Simulation summary

crystal & space group & theory & result \\
\hline
Zn5S3Te2 & C2 & DFT (PBEsol) & unit-cell volume 446.7 Å³; number of atoms in the cell 20 \\
ZnIr2Ga & Fm-3m, no. 225 & N12 & unit cell volume (Z = 4) 217.3 Å³ \\
VAsO5 & P4/nmm & rev-vdW-DF2 & volume of the unit cell (14 atoms) 177.0 Å³ \\
ordered Ge0.25Si0.75 & P3m1, no. 156 & PET-MAD-S 1.6 (machine-learned potential) & cell volume (8 atoms) 166.3 Å³ \\
C2H5KN3O4PS & P-1 & r2SCAN+rVV10 & cell volume (34 atoms) 404.9 Å³ \\
Rb2CuF4 & P21/c & r2SCAN+rVV10 & conventional cell volume 248.1 Å³; number of formula units Z 2; volume per atom 17.72 Å³ \\
LiMoN2 & R3m, no. 160 & SevenNet-l3i5 (machine-learned potential) & volume of the unit cell (hexagonal axes) 118.4 Å³; number of atoms in the cell 12 \\
Ga3CrTe6 & P21/m & r2SCAN+rVV10 & unit cell volume 606.4 Å³; number of formula units Z 2; volume per atom 30.32 Å³ \\
CaSnSe2 & P4/mmm & DFT (r2SCAN) & unit cell volume (Z = 1) 107.3 Å³ \\
Sc3SnO & Pm-3m, no. 221 & SCAN & cell volume V (Z = 1) 87.27 Å³ \\
PrAc2RhO7 & Cmcm, no. 63 & DFT (r2SCAN) & volume of the unit cell 661.8 Å³; number of atoms in the cell 44 \\
Lu2IrCo & P4/mmm, no. 123 & DFT-LDA & volume of the unit cell (4 atoms) 67.53 Å³; volume per atom 16.88 Å³ \\
Cu2MgSiTe4 & I-42m, no. 121 & DFT (r2SCAN) & cell volume V 444.5 Å³; number of formula units Z 2 \\
InGa4As4Sb & R3m, no. 160 & GFN1-xTB (tight binding) & volume of the unit cell (hexagonal axes) 756.9 Å³; number of formula units Z 3; volume per atom 25.23 Å³ \\
aluminum oxychloride (AlOCl) & Pmmn, no. 59 & HSE06+D3 & unit-cell volume 86.76 Å³; number of atoms in the cell 6 \\
NdH2I & R-3m, no. 166 & r2SCAN+rVV10 & volume of the conventional unit cell (hexagonal axes, 24 atoms) 466.6 Å³ \\
Pb2HfNbO6 & P4/mmm, no. 123 & DFT (PBE) & cell volume V 140.5 Å³; number of formula units Z 1; volume per atom 14.05 Å³ \\
Cu3ZnTi24Se48Br & Pm, no. 6 & r2SCAN+rVV10 & unit cell volume 1828 Å³; number of atoms in the cell 77 \\
ordered Sn0.75Si0.25 & Cm, no. 8 & GFN1-xTB (tight binding) & unit cell volume 245.4 Å³; number of atoms in the cell 8; volume per atom 30.67 Å³ \\
Lu5YCu4 & P4/mmm & DFT (r2SCAN) & unit cell volume 214.6 Å³; number of formula units Z 1; volume per atom 21.46 Å³ \\
calcium oxide (CaO) & P6_3/mmc, no. 194 & DFT (PBEsol) & volume of the unit cell 64.67 Å³; number of formula units Z 2 \\
Cu5Ag4 & I4/mmm, no. 139 & MACE-MPA-0 (machine-learned potential) & conventional cell volume (Z = 2) 265.5 Å³ \\
Al2InGa3P6 & Cm, no. 8 & PET-MAD-S 1.6 (machine-learned potential) & cell volume 508.4 Å³; number of formula units Z 2 \\
YLuO3 & P6_3/mmc, no. 194 & MACE-MPA-0 (machine-learned potential) & volume of the conventional unit cell 148.1 Å³; number of atoms in the cell 10 \\
Ta3As2P & Cmcm, no. 63 & DFT (PBEsol) & unit cell volume 395.3 Å³; number of formula units Z 4 \\
Mg2Hg2ZnTe5 & I-4m2, no. 119 & OFR2 & volume of the unit cell (20 atoms) 651.5 Å³; volume per atom 32.57 Å³ \\
NaAu3Hf2O6 & C2/m, no. 12 & DFT (r2SCAN) & cell volume V 350.9 Å³; number of formula units Z 2 \\
indium vanadate (InVO4) & Cmmm, no. 65 & DFT (PBEsol) & conventional cell volume 134.2 Å³; number of formula units Z 2 \\
Mn3Pt4Ni & Cmmm, no. 65 & DFT (PBEsol) & volume of the conventional unit cell 217.4 Å³; number of formula units Z 2; volume per atom 13.59 Å³ \\
Sc3GeS2 & Immm, no. 71 & DFT (r2SCAN) & unit cell volume (12 atoms) 226.2 Å³ \\
In3AlP4 & P-43m & hybrid DFT (HSE06) & unit cell volume 194.1 Å³; number of formula units Z 1 \\
InGa3Al2N6 & P-4m2, no. 115 & DFT (PBE) & unit cell volume 144.2 Å³; number of formula units Z 1 \\